At the r2SCAN+U level, triclinic InV₂O₆ (P-1, #2) shows a constant-volume heat capacity at 50 K of 20.7 J/(mol K), a constant-volume heat capacity at 100 K of 63.9 J/(mol K), a constant-volume heat capacity at 200 K of 129.6 J/(mol K), a constant-volume heat capacity at 298 K of 165.6 J/(mol K), a constant-volume heat capacity at 600 K of 205.2 J/(mol K) and a constant-volume heat capacity at 1000 K of 216.9 J/(mol K).

At the r2SCAN+U level, tetragonal BaSr₂CoO₅ (I4/mcm, #140) shows a constant-volume heat capacity at 50 K of 46.8 J/(mol K), a constant-volume heat capacity at 100 K of 108.9 J/(mol K), a constant-volume heat capacity at 200 K of 166.5 J/(mol K), a constant-volume heat capacity at 298 K of 189.9 J/(mol K), a constant-volume heat capacity at 600 K of 214.2 J/(mol K) and a constant-volume heat capacity at 1000 K of 220.5 J/(mol K).

At the r2SCAN meta-GGA level, monoclinic Cu₈Ga₂Al (C2/m, #12) shows a constant-volume heat capacity at 50 K of 70 J/(mol K), a constant-volume heat capacity at 100 K of 174 J/(mol K), a constant-volume heat capacity at 200 K of 241 J/(mol K), a constant-volume heat capacity at 298 K of 258 J/(mol K), a constant-volume heat capacity at 600 K of 271 J/(mol K) and a constant-volume heat capacity at 1000 K of 273 J/(mol K).

According to r2SCAN+U, monoclinic Ca₂CoWO₆ (P2₁/c, #14) has a constant-volume heat capacity at 50 K of 26 J/(mol K), a constant-volume heat capacity at 100 K of 82 J/(mol K), a constant-volume heat capacity at 200 K of 158 J/(mol K), a constant-volume heat capacity at 298 K of 195 J/(mol K), a constant-volume heat capacity at 600 K of 233 J/(mol K) and a constant-volume heat capacity at 1000 K of 243 J/(mol K).

According to r2SCAN meta-GGA, orthorhombic nickel monophosphide (NiP) (Pbca, #61) has a constant-volume heat capacity at 50 K of 5.8 J/(mol K), a constant-volume heat capacity at 100 K of 20.4 J/(mol K), a constant-volume heat capacity at 200 K of 37.4 J/(mol K), a constant-volume heat capacity at 298 K of 43.6 J/(mol K), a constant-volume heat capacity at 600 K of 48.2 J/(mol K) and a constant-volume heat capacity at 1000 K of 49.2 J/(mol K).

According to r2SCAN meta-GGA, monoclinic AgAsO₄ (C2/c, #15) has a constant-volume heat capacity at 50 K of 21.6 J/(mol K), a constant-volume heat capacity at 100 K of 49.2 J/(mol K), a constant-volume heat capacity at 200 K of 85.8 J/(mol K), a constant-volume heat capacity at 298 K of 108.0 J/(mol K), a constant-volume heat capacity at 600 K of 135.6 J/(mol K) and a constant-volume heat capacity at 1000 K of 144.0 J/(mol K).

At the r2SCAN meta-GGA level, CaMg4S5 (C2/m) shows a constant-volume heat capacity at 50 K of 32 J/(mol K), a constant-volume heat capacity at 100 K of 120 J/(mol K), a constant-volume heat capacity at 200 K of 201 J/(mol K), a constant-volume heat capacity at 298 K of 226 J/(mol K), a constant-volume heat capacity at 600 K of 243 J/(mol K) and a constant-volume heat capacity at 1000 K of 247 J/(mol K).

According to r2SCAN+U, ferrobustamite (Ca₅FeSi₆O₁₈) has a constant-volume heat capacity at 50 K of 63 J/(mol K), a constant-volume heat capacity at 100 K of 201 J/(mol K), a constant-volume heat capacity at 200 K of 396 J/(mol K), a constant-volume heat capacity at 298 K of 510 J/(mol K), a constant-volume heat capacity at 600 K of 660 J/(mol K) and a constant-volume heat capacity at 1000 K of 711 J/(mol K).

According to r2SCAN+rVV10, cubic Ag₃TaS₄ (P-43m, #215) has a constant-volume heat capacity at 50 K of 71.2 J/(mol K), a constant-volume heat capacity at 100 K of 119.2 J/(mol K), a constant-volume heat capacity at 200 K of 166.4 J/(mol K), a constant-volume heat capacity at 298 K of 182.4 J/(mol K), a constant-volume heat capacity at 600 K of 195.2 J/(mol K) and a constant-volume heat capacity at 1000 K of 197.6 J/(mol K).

At the r2SCAN+rVV10 level, monoclinic Sn₃S₄ (C2/m, #12) shows a constant-volume heat capacity at 50 K of 60.2 J/(mol K), a constant-volume heat capacity at 100 K of 111.3 J/(mol K), a constant-volume heat capacity at 200 K of 151.9 J/(mol K), a constant-volume heat capacity at 298 K of 163.8 J/(mol K), a constant-volume heat capacity at 600 K of 171.5 J/(mol K) and a constant-volume heat capacity at 1000 K of 173.6 J/(mol K).

At the r2SCAN+U level, monoclinic InMoO₄ (C2/c, #15) shows a constant-volume heat capacity at 50 K of 16.8 J/(mol K), a constant-volume heat capacity at 100 K of 46.8 J/(mol K), a constant-volume heat capacity at 200 K of 90.0 J/(mol K), a constant-volume heat capacity at 298 K of 113.4 J/(mol K), a constant-volume heat capacity at 600 K of 138.0 J/(mol K) and a constant-volume heat capacity at 1000 K of 145.2 J/(mol K).

At the r2SCAN meta-GGA level, Zn(HSO4)2 (P21/c) shows a constant-volume heat capacity at 50 K of 40 J/(mol K), a constant-volume heat capacity at 100 K of 87 J/(mol K), a constant-volume heat capacity at 200 K of 147 J/(mol K), a constant-volume heat capacity at 298 K of 188 J/(mol K), a constant-volume heat capacity at 600 K of 256 J/(mol K) and a constant-volume heat capacity at 1000 K of 289 J/(mol K).

At the r2SCAN meta-GGA level, monoclinic ZnSeF (C2, #5) shows a constant-volume heat capacity at 50 K of 24.3 J/(mol K), a constant-volume heat capacity at 100 K of 44.1 J/(mol K), a constant-volume heat capacity at 200 K of 61.5 J/(mol K), a constant-volume heat capacity at 298 K of 67.8 J/(mol K), a constant-volume heat capacity at 600 K of 72.9 J/(mol K) and a constant-volume heat capacity at 1000 K of 74.1 J/(mol K).

At the r2SCAN+rVV10 level, hexagonal Ba₄OI₆ (P6₃mc, #186) shows a constant-volume heat capacity at 50 K of 173 J/(mol K), a constant-volume heat capacity at 100 K of 232 J/(mol K), a constant-volume heat capacity at 200 K of 261 J/(mol K), a constant-volume heat capacity at 298 K of 267 J/(mol K), a constant-volume heat capacity at 600 K of 273 J/(mol K) and a constant-volume heat capacity at 1000 K of 274 J/(mol K).

According to r2SCAN+U, olivine MgNiSiO₄ has a constant-volume heat capacity at 50 K of 8.4 J/(mol K), a constant-volume heat capacity at 100 K of 37.1 J/(mol K), a constant-volume heat capacity at 200 K of 88.9 J/(mol K), a constant-volume heat capacity at 298 K of 119.0 J/(mol K), a constant-volume heat capacity at 600 K of 155.4 J/(mol K) and a constant-volume heat capacity at 1000 K of 167.3 J/(mol K).

According to r2SCAN meta-GGA, orthorhombic YAu (Cmcm, #63) has a constant-volume heat capacity at 50 K of 26.2 J/(mol K), a constant-volume heat capacity at 100 K of 41.2 J/(mol K), a constant-volume heat capacity at 200 K of 47.4 J/(mol K), a constant-volume heat capacity at 298 K of 48.8 J/(mol K), a constant-volume heat capacity at 600 K of 49.6 J/(mol K) and a constant-volume heat capacity at 1000 K of 49.8 J/(mol K).